## Rb2KAg9Au6 (P6/mmm)
r2SCAN, harmonic results
ratio of upper to lower edge energy of the lowest-energy phonon gap with the r2SCAN meta-GGA (taken as 1 if gapless): 1
zero-point energy (r2SCAN): 17.6 meV per atom
entropy of lattice vibrations at 298 K at the r2SCAN level: 853 J/(mol K)

## Ga<sub>2</sub>O<sub>3</sub> (Immm)
r2SCAN, harmonic results
ratio of upper to lower edge energy of the lowest-energy phonon gap with the r2SCAN meta-GGA (taken as 1 if gapless): 1
zero-point energy (r2SCAN): 70.0 meV per atom
entropy of lattice vibrations at 298 K at the r2SCAN level: 84.0 J/(mol K)
observed: Ga2O3 (C2/m): standard entropy 20.23 cal/(mol K) (298 K)

## Mn<sub>4</sub>Rh<sub>3</sub>Pt (I4/mmm)
r2SCAN, harmonic results
ratio of upper to lower edge energy of the lowest-energy phonon gap with the r2SCAN meta-GGA (taken as 1 if gapless): 1
zero-point energy (r2SCAN): 31.5 meV per atom
entropy of lattice vibrations at 298 K at the r2SCAN level: 258.4 J/(mol K)

## SrNb<sub>2</sub>O<sub>6</sub> (P2<sub>1</sub>/c)
r2SCAN, harmonic results
ratio of upper to lower edge energy of the lowest-energy phonon gap with the r2SCAN meta-GGA (taken as 1 if gapless): 1.06
zero-point energy (r2SCAN): 66.7 meV per atom
entropy of lattice vibrations at 298 K at the r2SCAN level: 175.5 J/(mol K)
observed: standard entropy 173.9 J/(mol K) (298.15 K, low-temperature heat capacity)

## Ca7SnMo8O32 (I-4), element: Sn
r2SCAN, harmonic results
ratio of upper to lower edge energy of the lowest-energy phonon gap with the r2SCAN meta-GGA (taken as 1 if gapless): 1.73
zero-point energy (r2SCAN): 68.5 meV per atom
entropy of lattice vibrations at 298 K at the r2SCAN level: 1013 J/(mol K)
mean vibration frequency of tin atoms with the r²SCAN meta-GGA: 77 cm⁻¹
mean force constant of Sn (r2SCAN): 71 N/m
one-dimensional root-mean-square displacement of tin at 0 K from r2SCAN: 0.0489 Å

## Ti<sub>2</sub>AgC (P-3m1)
r2SCAN, harmonic results
ratio of upper to lower edge energy of the lowest-energy phonon gap with the r2SCAN meta-GGA (taken as 1 if gapless): 1.06
zero-point energy (r2SCAN): 56.2 meV per atom
entropy of lattice vibrations at 298 K at the r2SCAN level: 98.4 J/(mol K)

## Hf3CdB4 (P-6m2)
r2SCAN, harmonic results
ratio of upper to lower edge energy of the lowest-energy phonon gap with the r2SCAN meta-GGA (taken as 1 if gapless): 2.22
zero-point energy (r2SCAN): 70.7 meV per atom
entropy of lattice vibrations at 298 K at the r2SCAN level: 170.4 J/(mol K)

## Sr2IrTaO6 (P21/c)
r2SCAN, harmonic results
ratio of upper to lower edge energy of the lowest-energy phonon gap with the r2SCAN meta-GGA (taken as 1 if gapless): 1.38
zero-point energy (r2SCAN): 60.2 meV per atom
entropy of lattice vibrations at 298 K at the r2SCAN level: 228 J/(mol K)